Ge₂TaO₆ (space group C2) by DFT (r2SCAN) -> unit cell volume 1905 Å³, number of atoms in the cell 144
Al₄GaP₂As₃ (space group I4̄m2) by r²SCAN+rVV10 -> unit cell volume 434.2 Å³, number of formula units Z 2
C8H12CuN2O8S2 (space group P21/c) by r²SCAN+rVV10 -> unit cell volume (Z = 2) 642.8 Å³
NeTl₂Ca₃O₄ (space group R3̄m) by r²SCAN+rVV10 -> unit cell volume (hexagonal axes) 527.4 Å³, number of formula units Z 3
AgCuHgSiS4 (space group Pc) by r²SCAN+rVV10 -> unit cell volume (Z = 2) 327.0 Å³
NiCo₃Pt (space group R3m) by EAM (force field) -> unit cell volume (hexagonal axes) 177.7 Å³, number of formula units Z 3
HfNbO4 (space group P21) by DFT (r2SCAN) -> unit cell volume (Z = 2) 133.6 Å³, volume per atom 11.13 Å³
Au₂Ag₃Pd₅Mg₂ (space group Cm) by EAM (force field) -> unit cell volume 396.9 Å³, number of atoms in the cell 24, volume per atom 16.54 Å³
IrPt2AgO6 (space group R3) by optB86b-vdW -> unit cell volume (hexagonal axes) 357.0 Å³, number of atoms in the cell 30, volume per atom 11.90 Å³
orthorhombic cobalt ditelluride by DFT (PBE) -> unit cell volume 133.7 Å³, number of atoms in the cell 6, volume per atom 22.28 Å³
HgAu₂GeS₂Te₂ (space group C2) by optB88-vdW -> unit cell volume 464.6 Å³, number of atoms in the cell 16
double perovskite WNiCa₂O₆ by DFT (PBE) -> unit cell volume 233.8 Å³, number of formula units Z 2, volume per atom 11.69 Å³
Al₂SrBa₂O₆ (space group C2/m) by DFT (r2SCAN) -> unit cell volume (Z = 2) 373.6 Å³
4H-cadmium telluride (space group P6₃mc) by PET-MAD-S 1.6 (machine-learned potential) -> unit cell volume (8 atoms) 281.7 Å³
Co₂SrGe₂ (space group I4/mmm) by optB88-vdW -> unit cell volume 177.3 Å³, number of formula units Z 2, volume per atom 17.73 Å³
Ti8Hg (space group I4/mmm) by HSE12s -> unit cell volume 315.0 Å³, number of atoms in the cell 18
Mn₄Y₈Ba₅O₂₁ (space group I4/m) by DFT (r2SCAN) -> unit cell volume 1101 Å³, number of atoms in the cell 76, volume per atom 14.49 Å³
In₂Ir (space group P6̄2m) by SG4 -> unit cell volume 169.4 Å³, number of formula units Z 3, volume per atom 18.82 Å³
melilite-type CdSr₂Ge₂OS₆ by DFT (PBE) -> unit cell volume 597.8 Å³, number of atoms in the cell 24
Sn₇Si (space group Cm) by PET-MAD-S 1.6 (machine-learned potential) -> unit cell volume 533.7 Å³, number of formula units Z 2
fcc silver by PBE+D3(BJ) -> unit cell volume 67.43 Å³, number of atoms in the cell 4
AlRuW (space group I4mm) by DFT (PBEsol) -> unit cell volume 84.68 Å³, number of formula units Z 2
monoclinic copper germanium sulfide (space group Cc) by DFT (PBEsol) -> unit cell volume 434.2 Å³, number of atoms in the cell 24
La10Sn3Te3 (space group P-62m) by DFT (r2SCAN) -> unit cell volume 534.4 Å³, number of atoms in the cell 16
Zn₂MgCaO₄ (space group I4̄2m) by DFT (r2SCAN) -> unit cell volume (Z = 2) 206.1 Å³, volume per atom 12.88 Å³
C₁₆H₂₄Br₄N₂Zn (space group P1) by r²SCAN+rVV10 -> unit cell volume 513.2 Å³, number of atoms in the cell 47, volume per atom 10.92 Å³
CoSb2O6 (space group P42/mnm) by r²SCAN+D4 -> unit cell volume 201.4 Å³, number of atoms in the cell 18, volume per atom 11.19 Å³
palladium aluminate (PdAl₂O₄) (space group C2/m) by DFT (r2SCAN) -> unit cell volume (154 atoms) 1589 Å³, volume per atom 10.32 Å³
YCo2B2 (space group I4/mmm) by DFT (r2SCAN) -> unit cell volume (Z = 2) 117.5 Å³
ZnRu₂Y₃ (space group P4/mmm) by PET-OMat-S (machine-learned potential) -> unit cell volume 125.7 Å³, number of formula units Z 1, volume per atom 20.95 Å³
fcc krypton (space group Fm3̄m) by r²SCAN+D3(BJ) -> unit cell volume 185.3 Å³, number of atoms in the cell 4
CoWF6 (space group R-3) by PET-OMat-S (machine-learned potential) -> unit cell volume (hexagonal axes) 355.4 Å³, number of atoms in the cell 24